HSE06 run on Br7 Pa1 Tl3 (No. 8) finished: calculated band gap = 3.10 eV
HSE06 with spin-orbit coupling run on Al1 Hg1 Sb1 Te1 (No. 25) finished: spin splitting at the conduction edge in HSE06 = 44 meV, linear coefficient of the conduction edge's spin splitting in HSE06 = 2.45 eV Å, share of Rashba's pattern in the conduction edge's spins in HSE06 = 53 %, share of the conduction edge's spins on one axis in HSE06 = 100 %, overall share of the conduction edge's spins on one axis in HSE06 = 100 %, valley splitting of the valence edge in HSE06 = 0.000 meV
r²SCAN with HSE06 band edges run on orthorhombic perovskite LaTmO₃, Ce_La defect finished: emission width at 300 K (electron capture at charge +1) = 0.68 eV
HSE06 run on Al₄₂.₈₆N₁₄.₂₉O₄₂.₈₆ glass, V_O defect, arithmetic mean over sites (remark: this method missed its lab check in oxides; a learned potential made the glass; only 1 of 6 sites gave a value) finished: vertical level above valence band (charge +2 to +1) = 4.66 eV, vertical level below conduction band (charge +2 to +1) = 0.01 eV
derived from HSE06, and from the study of self-trapping (r²SCAN, with the carrier's self-interaction removed), with any spin-orbit correction run on MgInGaF6 (Pnma) finished: calculated band gap, with any spin-orbit shift, less the depth of the self-trapped hole's level = 1.34 eV
r2SCAN run on Dy4RhIn (F-43m) finished: volume = 26.1 Å³/atom
HSE06 run on zinc-blende CdSe (F-43m), In on Cd's site (remark: further charges may be stable) finished: transition level above valence band (+1/0) = 1.51 eV, transition level below conduction band (+1/0) = 0.01 eV
r²SCAN+rVV10 and r²SCAN run on stibioclaudetite (SbAsO₃) finished: electron Frohlich coupling = 2.09, electron polaron binding = 118 meV, electron polaron mass = 1.4 m_e, hole Frohlich coupling = 3.93, hole polaron binding = 232 meV
r²SCAN+U run on BaLa4Cu4FeO13 (P4/m) finished: vibrational free energy (50 K) = 51 meV/atom, vibrational free energy (100 K) = 49 meV/atom, vibrational free energy (200 K) = 37 meV/atom, vibrational free energy (298 K) = 16 meV/atom, vibrational free energy (600 K) = -88 meV/atom, vibrational free energy (1000 K) = -282 meV/atom
r2SCAN run on Ba2PO3N (Pnma) (remark: without LO-TO splitting) finished: top optical phonon = 1098 cm-1
r²SCAN+rVV10 shifted to the HSE06 gap run on Cl8 Ga2 Hg1 (No. 12) finished: onset of direct absorption at 1 per μm = 4.17 eV, calculated onset above band gap = 0.15 eV, onset of direct absorption at 10 per μm = 4.60 eV, direct absorption at 589 nm = 0.00 per μm, efficiency of an ideal solar cell 0.5 μm thick by direct absorption = 0.0 %
r2SCAN run on C1 Hf1 Mn1 V1 (No. 107) finished: shear modulus = 119 GPa, Young's modulus = 282 GPa
r²SCAN+U run on Ba4Sn3MoO12 (I4/mmm) finished: field gradient Vzz (Ba) = 1.44 ×10²¹ V/m², field gradient's asymmetry (Ba) = 0.82, quadrupole coupling size (Ba) = 8.23 MHz, highest NQR line (Ba) = 4.55 MHz, field gradient Vzz (Mo) = -11.4 ×10²¹ V/m², field gradient's asymmetry (Mo) = 0.00
PBEsol run on As2 In5 Sb3 (No. 44) (remark: without LO-TO splitting) finished: top optical phonon = 208 cm-1
r²SCAN+rVV10 run on Pd2 Ru1 Sn1 Te6 (No. 11) finished: net moment = 0.00 μB/atom
r²SCAN+rVV10 with HSE06 band edges run on Bi1 F1 S2 Sr1 (No. 129), V_F defect, growth conditions giving the lowest defect formation energy (remark: By its imaginary polar vibration the perfect crystal would distort at 0 K, and these numbers are for the undistorted form) finished: formation energy with Fermi level at valence band top (charge +1) = -0.68 eV, formation energy with Fermi level at valence band top (charge 0) = 0.54 eV
r²SCAN+U run on Ag1 Cu5 F12 (No. 2) finished: field gradient Vzz (Ag) = -16.6 ×10²¹ V/m², field gradient's asymmetry (Ag) = 0.25
HSE06 + SOC run on H1 Na1 O8 P2 Zn2 (No. 2), hole transport (remark: The holes are so heavy that they may hop rather than move in bands, which the calculation assumes) finished: Seebeck coefficient at 600 K (doping 1e+18 per cm³) = 801 μV/K, Seebeck coefficient at 600 K (doping 1e+19 per cm³) = 603 μV/K, Seebeck coefficient at 600 K (doping 1e+20 per cm³) = 404 μV/K, Seebeck coefficient at 600 K (doping 1e+21 per cm³) = 206 μV/K
r2SCAN run on Eu1 La2 S4 (No. 122) finished: quadrupole coupling size (Eu) = 142 MHz, highest NQR line (Eu) = 42.5 MHz, field gradient Vzz (S) = -1.32 ×10²¹ V/m², field gradient's asymmetry (S) = 0.94, quadrupole coupling size (S) = 2.22 MHz, highest NQR line (S) = 1.26 MHz
HSE06 run on Cu1 Ga1 Hg2 S4 (No. 5) finished: calculated band gap = 1.02 eV
r²SCAN+rVV10 with HSE06 band edges run on InGaAs₂ (100) [P4̄m2] [zincblende (110)]/Ba₂NF (101̄4) [R3̄m] interface finished: valence offset (film less substrate) = 0.46 eV, conduction offset (film less substrate) = -0.82 eV
r2SCAN run on CaSi3 (I4/mmm), (101) surface, ending in Ca over 2 Si finished: work function = 3.23 eV
r2SCAN run on Al1 Ga6 Zn1 (No. 12) finished: interband ε2 (0.5 eV) = 70, interband ε2 (0.75 eV) = 55, interband ε2 (1 eV) = 83, interband ε2 (1.25 eV) = 91, interband ε2 (1.5 eV) = 56, interband ε2 (2 eV) = 24
r2SCAN run on Cu1 Pt2 S4 (No. 10), absolute temperature 600 K finished: frequency below which heat is carried (50%) = 44 cm-1, frequency below which heat is carried (90%) = 97 cm-1